Calculated properties

crystal	space group	system	functional	remark	energy difference ΔE with respect to the P63/mmc phase [meV/atom]
zirconium monoarsenide	P63/mmc	NiAs-type before relaxation	DFT-HSE06	doubtful: it includes the strain energy of another functional's geometry	75.29